Simulation summary

compound	space group	system	functional	remark	result
CsICl2	R-3m	electrons	HSE06+SOC	-	thermopower at 300 K for a doping level of 1e+18 cm⁻³ -622 μV K⁻¹; thermopower at 300 K for a doping level of 1e+19 cm⁻³ -425 μV K⁻¹; thermopower at 300 K for a doping level of 1e+20 cm⁻³ -239 μV K⁻¹; thermopower at 300 K for a doping level of 1e+21 cm⁻³ -115 μV K⁻¹
BiAu2Sb	No. 166	-	r2SCAN+rVV10	-	shear modulus μ 20.4 GPa; Young's modulus 56.9 GPa; Poisson's ratio (μ) 0.40; ρ_calc 12.6 g/cc; K 93.1 GPa; elastic anisotropy (universal index) 13
MgSi2	No. 166	lattice fixed to that of MgGe2	r2SCAN	-	D(E) averaged from about 0.2 eV below to about 0.2 eV above E_F 0.267 states/eV per atom; average electron speed at the Fermi level 6.896 10⁵ m/s; directionally averaged bare plasma frequency 4.301 eV; ab-plane unscreened plasma frequency 3.674 eV; Drude plasma frequency for light polarized along c 5.338 eV; direction-averaged ρλ 20.43 10⁻¹⁶ Ω m²
Mg5Se3S2	P63/mmc	-	r2SCAN+rVV10	-	ΔE_f -1.5 eV atom⁻¹
Sn2PtPdS8	No. 2	biaxially strained by +2.4% in the (100) plane	rVV10	without LO-TO splitting	highest Γ-point phonon frequency 309 cm⁻¹
Ga2CuBa3	No. 15	-	PBEsol	-	computed band gap 0.0 eV
cesium aluminate (CsAlO2)	No. 227	mobile holes (h⁺)	r2SCAN+SOC	-	thermopower at 900 K for a doping level of 1e+18 cm⁻³ 840 μV K⁻¹; thermopower at 900 K for a doping level of 1e+19 cm⁻³ 642 μV K⁻¹; thermopower at 900 K for a doping level of 1e+20 cm⁻³ 444 μV K⁻¹; thermopower at 900 K for a doping level of 1e+21 cm⁻³ 245 μV K⁻¹
Nb3As2P	No. 44	neutral P-on-As antisite defect (site 2 of 3), 36-atom cell, μ_i = μ_i(pure element)	HSE06	doubtful: it includes the strain energy of another functional's geometry	formation energy -0.5 eV
LiLa2RuO6	P21/c	-	r2SCAN and HSE06	-	total (electronic + ionic) dielectric constant 25
La2C2N4ClF	No. 6	-	r2SCAN	doubtful: two programs disagree under PBEsol	m_e* 2.50 m_e
Rh2Sc3Ge3	No. 63	-	r2SCAN	-	real part of the dielectric function at 633 nm 2.6; imaginary permittivity ε″ at 633 nm 18
La6AsP3S2	No. 12	-	r2SCAN+rVV10	-	absolute value of eQV_zz/h at the sulfur nucleus 0.679 MHz; highest pure quadrupole resonance frequency of sulfur 0.359 MHz
Bi2Se2S	Pnma	-	HSE06	-	ion-clamped dielectric constant 13.5; index of refraction (n) 3.68; optical birefringence 0.527; below-gap reflectance 0.328; optical polarizability 26.0 Å³ per formula unit
Ti3ON	C2/m	spin-orbit: if heavy	r2SCAN	-	ω_log (r2SCAN, with any SOC correction) 23.4 meV; clean-limit London penetration depth 76 nm; r2SCAN superconducting coherence length in the clean limit, including any spin-orbit correction 53 nm; relative width of the superconducting gap distribution on the Fermi surface in r2SCAN, with any spin-orbit coupling correction 43 %; product λ⟨ω²⟩ of EPC constant and mean square phonon frequency in r2SCAN, with any SOC correction 671 meV²
Y2AlTeSeBr3Cl2	C2	-	r2SCAN	-	average volume per atom 34 Å³ per atom
Ag2RuF6	P42/mnm	-	r2SCAN	-	in-plane (ab) electron effective mass 11 m_e
SrK6O4	No. 186	-	HSE06	-	computed minimum direct band gap 3.35 eV; computed band gap including spin-orbit coupling 3.34 eV
bilayer with phosphorene on top of MoSeTe	-	-	r2SCAN+rVV10	-	binding energy between the layers 19.17 meV Å⁻²; d_interlayer 3.692 Å; interface dipole Δ 0.127 eV
ordered Cd0.5Zn0.5Se	No. 160	N replacing Se, 3a position (0, 0, 0.62), optimal growth conditions for forming this defect	r2SCAN+rVV10 with HSE06 band edges	-	E_form at the VBM (q = +1) 3.73 eV; E_form at the VBM (q = 0) 3.01 eV; E_form at the VBM (q = -1) 3.09 eV
carbon dioxide (CO2)	No. 60	at a pressure of 1 GPa	rev-vdW-DF2	-	m_e* 0.74 m_e
lanthanum oxycarbonate (La2O2(CO3))	No. 15	-	r2SCAN	-	energy offset between the first and second valence bands 0.00 eV
Ga4PAsSb2	No. 115	lattice fixed to that of In4PAsSb2	r2SCAN	doubtful	lowest optical phonon frequency at Γ (imaginary shown as negative) 52.16 cm⁻¹
Mn3GaC	Pm-3m	-	r2SCAN	-	distance between the nearest manganese and carbon atoms 1.99 Å; distance between the nearest manganese and gallium atoms 2.81 Å
Cu2NiCo	No. 166	-	TM	doubtful: it includes the strain energy of another functional's geometry	ΔE_f 0.1 eV atom⁻¹
ZnBa2SeO6	No. 225	under uniaxial strain of -1.2% in the [001] direction	r2SCAN	-	ρ_calc 6.742 g/cc; average distance from each atom to its closest neighbor 2.060 Å; shortest O nearest-neighbour distance 1.835 Å; longest O–X distance (X = first-shell neighbor) 1.846 Å; mean lateral strain ε_lat 0.547 %
AlAgZr	No. 187	-	SOGGA	without LO-TO splitting	highest Γ-point phonon frequency 319 cm⁻¹
MgSc2SiO6	R-3	-	r2SCAN+D3(BJ)	-	average volume per atom 10 Å³ per atom
Ba2BiFeO5	Cmc21	-	r2SCAN+U	has imaginary modes; without LO-TO splitting	highest Γ-point phonon frequency 649 cm⁻¹
Nb2MnRu	Fm-3m	-	r2SCAN	-	free-carrier plasma energy without interband screening 4.05 eV; lowest plasmon energy ħω_pl 10.48 eV; quasi-static Q_LSPR (−ε_1/ε_2) at 633 nm 0.12; solar absorptance of an opaque sample 34 %; daylight transmission at 10 nm thickness 11 %; absorptive part ε_2 of the interband dielectric function averaged from 800 to 2500 nm 57
PuBi2O4Cl	No. 123	-	HSE06	-	computed band gap 0.0 eV
LaFe4Al8	I4/mmm	-	r2SCAN	-	average volume of lanthanum atoms by Bader partitioning 20.5 Å3; average volume of iron atoms by Bader partitioning 18.6 Å3; average volume of aluminum atoms by Bader partitioning 13.0 Å3
NbMo3B4	Amm2	-	r2SCAN	-	real part of the dielectric function at 633 nm -2.1; imaginary permittivity ε″ at 633 nm 19